Within PET-OMat-S (machine-learned potential), HfNbO4 [Pc, No. 7] is found to have a unit-cell volume of 138.4 Å³, a number of formula units Z of 2 and a volume per atom of 11.54 Å³.